Task: estimate the r2SCAN+rVV10 result for ThP2S6 (P4_2/m, tetragonal).
Answer: energy above hull 0.0 meV/atom, cohesive energy 4.53 eV/atom, density 3.43 g/cm³ and formation energy with spin-orbit coupling -0.988 eV/atom

Task: estimate the r²SCAN result for AgBiO(SeO4) (C2/c).
Answer: energy above hull 126 meV/atom, cohesive energy 3.46 eV/atom, density 5.94 g/cm³ and formation energy with spin-orbit coupling -0.664 eV/atom

Task: estimate the r2SCAN+rVV10 result for C13H18N8 (P-1, triclinic).
Answer: energy above hull 164 meV/atom, cohesive energy 4.70 eV/atom and density 1.43 g/cm³

Q: What does r2SCAN+rVV10 give for C7H8OS2 (Pca2_1, orthorhombic)?
A: The energy above hull is 221 meV/atom, the cohesive energy is 4.60 eV/atom and the density is 1.61 g/cm³.

Measurements on PbTiO3 (P4mm) find a density of 7.9 g/cm³ (single crystal). Measurements on PbTiO3 (macedonite, P4mm) find a formation enthalpy of -1198.7 kJ/mol (298.15 K).
Q: What does r²SCAN give for lead titanium oxide (PbTiO3) (C2/c, monoclinic)?
A: The energy above hull is 44 meV/atom, the cohesive energy is 5.71 eV/atom, the density is 6.34 g/cm³ and the formation energy with spin-orbit coupling is -2.443 eV/atom.

Task: estimate the r2SCAN+rVV10 result for SrTlKCl6 (P-31c, trigonal).
Answer: energy above hull 43 meV/atom, cohesive energy 3.34 eV/atom, density 3.20 g/cm³ and formation energy with spin-orbit coupling -1.874 eV/atom

Task: estimate the r²SCAN result for MoNd2N4 (Fddd, orthorhombic) (remark: 4f levels left out).
Answer: energy above hull 0.0 meV/atom and density 6.43 g/cm³

Q: What does r²SCAN give for Ir3Sr2O8 (C2/m, monoclinic)?
A: The energy above hull is 27 meV/atom, the cohesive energy is 5.28 eV/atom, the density is 8.02 g/cm³ and the formation energy with spin-orbit coupling is -1.637 eV/atom.

Q: What does r²SCAN give for SnSbO4 (Cmmm, orthorhombic)?
A: The energy above hull is 118 meV/atom, the cohesive energy is 4.43 eV/atom, the density is 6.60 g/cm³ and the formation energy with spin-orbit coupling is -1.554 eV/atom.

Task: estimate the r2SCAN+rVV10 result for C7H4Ag3O5P (P2_1/c, monoclinic).
Answer: energy above hull 256 meV/atom, cohesive energy 5.07 eV/atom and density 3.98 g/cm³

Q: What does r2SCAN+rVV10 give for RbP5 (Pmc21)?
A: The energy above hull is 0.0 meV/atom, the cohesive energy is 3.40 eV/atom and the density is 2.64 g/cm³.

Task: estimate the r²SCAN result for HgNa3K3F8 (R-3m, rhombohedral).
Answer: energy above hull 44 meV/atom, cohesive energy 3.54 eV/atom, density 3.63 g/cm³ and formation energy with spin-orbit coupling -2.648 eV/atom

Task: estimate the r²SCAN result for YBa2O3Br (P4/nmm, tetragonal).
Answer: energy above hull 0.0 meV/atom, cohesive energy 5.75 eV/atom and density 5.46 g/cm³

Task: estimate the r²SCAN result for Nb2Sr6O11 (P1, triclinic).
Answer: energy above hull 0.0 meV/atom, cohesive energy 6.03 eV/atom and density 5.03 g/cm³

Q: What does r2SCAN+U give for TlCrS2O8 (C2/m, monoclinic)?
A: The energy above hull is 0.0 meV/atom, the density is 4.38 g/cm³ and the formation energy with spin-orbit coupling is -1.710 eV/atom.

Task: estimate the r2SCAN+U result for V3BO6 (Pnma).
Answer: energy above hull 0.0 meV/atom and density 4.46 g/cm³

Task: estimate the r2SCAN+U result for Pu2RbCl5 (I4/mcm, tetragonal).
Answer: energy above hull 0.0 meV/atom and density 5.52 g/cm³

Q: What does r²SCAN give for PdAg2BaF6 (C2/m, monoclinic)?
A: The energy above hull is 66 meV/atom, the cohesive energy is 3.81 eV/atom and the density is 5.91 g/cm³.

Task: estimate the r2SCAN+rVV10 result for C9H5O5Re (P-1).
Answer: energy above hull 240 meV/atom, cohesive energy 5.63 eV/atom, density 2.73 g/cm³ and formation energy with spin-orbit coupling -0.460 eV/atom

Task: estimate the r²SCAN result for stannite-type GaZn2CuSe4.
Answer: energy above hull 4 meV/atom, cohesive energy 3.18 eV/atom and density 5.41 g/cm³

Task: estimate the r2SCAN+rVV10 result for RbPbPrBr6 (P-31c) (remark: 4f levels left out).
Answer: energy above hull 69 meV/atom, density 4.22 g/cm³ and formation energy with spin-orbit coupling -1.696 eV/atom

Q: What does r2SCAN+rVV10 give for C4H2CdN2O2 (C2/c)?
A: The energy above hull is 250 meV/atom, the cohesive energy is 5.06 eV/atom and the density is 3.25 g/cm³.

Task: estimate the r2SCAN+rVV10 result for SnSrTe2 (P4/mmm, tetragonal).
Answer: energy above hull 32 meV/atom, cohesive energy 3.73 eV/atom, density 5.54 g/cm³ and formation energy with spin-orbit coupling -1.119 eV/atom

Experiment gives BiCrO3 (perovskite, C2/c) a density of 8.715 g/cm³ (from unit-cell volume).
Task: estimate the r2SCAN+U result for bismuth chromite (BiCrO3) (R-3c, rhombohedral).
Answer: energy above hull 48 meV/atom, density 8.86 g/cm³ and formation energy with spin-orbit coupling -1.728 eV/atom